First-principles data

PtNbGe (P-62m) | r2SCAN meta-GGA | conventional cell volume (Z = 3): 145.0 Å³
Ga<sub>2</sub>ZnAu<sub>2</sub> (P-3m1) | DFT (PBEsol) | conventional cell volume (Z = 1): 88.05 Å³ | volume per atom: 17.61 Å³
Au<sub>4</sub>TiMg (Cmmm) | r2SCAN meta-GGA | conventional cell volume (12 atoms): 204.3 Å³
CoPbGeO<sub>4</sub> (P2<sub>1</sub>) | r²SCAN+U | conventional cell volume: 424.8 Å³ | number of atoms in the cell: 28
SnSi<sub>3</sub> (P-4m2) | PET-MAD-S 1.6 (machine-learned potential) | conventional cell volume: 93.93 Å³ | number of formula units Z: 1
Ru<sub>5</sub>Sc<sub>2</sub>B<sub>2</sub>Sb (P4/mbm) | r2SCAN meta-GGA | conventional cell volume (Z = 2): 273.8 Å³
Cu<sub>4</sub>KSe<sub>3</sub> (P4/mmm) | r2SCAN meta-GGA | conventional cell volume: 155.4 Å³ | number of formula units Z: 1
InAl2Sb3 (Imm2) | DFT (PBEsol) | conventional cell volume (Z = 2): 371.4 Å³
magnetoplumbite-type Ga<sub>12</sub>SrO<sub>19</sub> | r²SCAN+rVV10 | conventional cell volume: 657.9 Å³ | number of atoms in the cell: 64
W5O12 (Aem2) | r2SCAN meta-GGA | conventional cell volume (Z = 4): 797.6 Å³
Cd<sub>3</sub>Mg<sub>2</sub>Se<sub>2</sub>Te<sub>3</sub> (Imm2) | r2SCAN meta-GGA | conventional cell volume: 637.2 Å³ | number of atoms in the cell: 20 | volume per atom: 31.86 Å³
hexagonal InGaO3 (P63/mmc) | r²SCAN+rVV10 | conventional cell volume (Z = 2): 114.2 Å³
ordered Sr<sub>1.5</sub>Ca<sub>3.5</sub>Ag<sub>2</sub> (C2/m) | r2SCAN meta-GGA | conventional cell volume: 990.1 Å³ | number of atoms in the cell: 28 | volume per atom: 35.36 Å³
Sc6OsBi2 (P-62m) | r2SCAN meta-GGA | conventional cell volume (Z = 1): 209.7 Å³
HfSc<sub>2</sub>MgO<sub>6</sub> (R3) | BLYP | conventional cell volume (hexagonal axes): 363.5 Å³ | number of atoms in the cell: 30
TiSiO<sub>4</sub> (F-43m) | SevenNet-l3i5 (machine-learned potential) | conventional cell volume: 503.8 Å³ | number of atoms in the cell: 24 | volume per atom: 20.99 Å³
UKS<sub>3</sub> (Pnma) | r2SCAN meta-GGA | conventional cell volume (Z = 4): 552.2 Å³ | volume per atom: 27.61 Å³
Cd<sub>4</sub>K<sub>10</sub>Si<sub>4</sub>O<sub>17</sub> (R3c) | r²SCAN+rVV10 | conventional cell volume (hexagonal axes, 210 atoms): 3404 Å³
Mg3ZnO4 (P4/mmm) | PET-MAD-S 1.6 (machine-learned potential) | conventional cell volume: 75.14 Å³ | number of atoms in the cell: 8 | volume per atom: 9.393 Å³
Al7Ga2P3As6 (Cm) | PET-OMAD-S (machine-learned potential) | conventional cell volume (Z = 2): 792.0 Å³
BiInCuCo (Pmn2<sub>1</sub>) | HSE06 hybrid DFT | conventional cell volume (Z = 2): 140.8 Å³
GaBa<sub>2</sub>O<sub>3</sub> (P-1) | r2SCAN meta-GGA | conventional cell volume: 908.2 Å³ | number of atoms in the cell: 48 | volume per atom: 18.92 Å³
Y<sub>6</sub>CaSbS<sub>7</sub> (F-43m) | r2SCAN meta-GGA | conventional cell volume: 1435 Å³ | number of formula units Z: 4 | volume per atom: 23.92 Å³
C15b Ni<sub>5</sub>Hf | DFT-LDA | conventional cell volume (Z = 4): 276.7 Å³
Ag2Zn2AlGaSe6 (P1) | MACE-MPA-0 (machine-learned potential) | conventional cell volume: 300.2 Å³ | number of atoms in the cell: 12
TlSrSbI6 (P312) | r²SCAN+rVV10 | conventional cell volume: 408.2 Å³ | number of formula units Z: 1 | volume per atom: 45.36 Å³
NiAs-type MgSe | DFT (PBEsol) | conventional cell volume: 81.16 Å³ | number of formula units Z: 2
NiCaGe (P4/nmm) | DFT (PBEsol) | conventional cell volume (6 atoms): 112.0 Å³
coesite (SiO<sub>2</sub>) | PET-MAD-S 1.6 (machine-learned potential) | conventional cell volume (Z = 16): 549.6 Å³
TiMgS<sub>2</sub>Cl<sub>2</sub> (P-3m1) | HSEsol | conventional cell volume: 129.5 Å³ | number of formula units Z: 1
NiPdGeSi (Pmc2<sub>1</sub>) | PET-OMat-S (machine-learned potential) | conventional cell volume: 114.9 Å³ | number of atoms in the cell: 8
SnSi<sub>11</sub> (C2) | GFN1-xTB (tight binding) | conventional cell volume: 542.4 Å³ | number of formula units Z: 2